Task: estimate the rVV10 result for 1T-MoTe₂.
Answer: unit cell volume (Z = 1) 79.81 Å³

Q: What does PBEsol give for Ga₅P₄Sb in #82?
A: The unit cell volume is 430.7 Å³ and the number of atoms in the cell is 20.

Task: estimate the r2SCAN result for HfPbSe₃ in #63.
Answer: unit cell volume 524.0 Å³, number of formula units Z 4 and volume per atom 26.20 Å³

Task: estimate the SevenNet-l3i5 (machine-learned potential) result for O₃ScY in #62.
Answer: unit cell volume (Z = 4) 251.6 Å³

Task: estimate the r2SCAN+D3(BJ)-ATM result for Ca3N2 in P-3m1.
Answer: unit cell volume (5 atoms) 84.28 Å³ and volume per atom 16.86 Å³

Task: estimate the GFN1-xTB (tight binding) result for CuPt-ordered AlAs₂Ga in #160.
Answer: unit cell volume (hexagonal axes) 273.9 Å³, number of formula units Z 3 and volume per atom 22.82 Å³

Task: estimate the PBE result for OsTiY in #129.
Answer: unit cell volume 125.5 Å³, number of formula units Z 2 and volume per atom 20.92 Å³

Q: What does PBE give for Si₂V in #70?
A: The unit cell volume (Z = 8) is 306.8 Å³.